First-principles data

Q: What does r2SCAN+rVV10 give for BaMgTe₂O₇ in No. 40?
A: The total spin moment is 0.00 μB/formula unit.

Task: estimate the DFT (r2SCAN) result for AlB2-type MgB2 in P6/mmm.
Answer: magnetic moment 0.00 μB per formula unit

Q: What does DFT (r2SCAN) give for CaMgFeTe₃ in No. 99?
A: The magnetic moment per formula unit is 0.00 μB.

Task: estimate the DFT (PBEsol) result for ScFe2 in Fd-3m.
Answer: magnetic moment 2.50 μB/formula unit

Task: estimate the DFT (r2SCAN) result for CuZn2ScO4 in P-3m1.
Answer: total spin moment per formula unit 0.00 μB

Task: estimate the DFT (r2SCAN) result for KLaSi in No. 59.
Answer: total magnetic moment per formula unit 0.01 μB

Q: What does TASK give for Fe₃Pt₂Ni₅ in No. 10 (remark: another spin order may be lower)?
A: The total magnetic moment is 13.59 μB/formula unit.

Task: estimate the DFT (r2SCAN) result for SrSn3Se4 in Pm.
Answer: magnetic moment per formula unit 0.00 μB

Q: What does DFT (r2SCAN) give for IrCoCdSi in No. 99 (remark: another spin order may be lower)?
A: The magnetic moment per formula unit is 0.78 μB.

Task: estimate the hybrid DFT (HSE06) result for Co₃Pt₅ in No. 25 (remark: doubtful: the cell isn't fully relaxed; another spin order may be lower).
Answer: magnetic moment 8.52 μB per formula unit

Task: estimate the DFT (r2SCAN) result for Cs₂InAlO₄ in No. 82.
Answer: net moment 0.00 μB/formula unit

Task: estimate the DFT (r2SCAN) result for Sc₆SbSe₃ in No. 11.
Answer: magnetic moment per formula unit 0.00 μB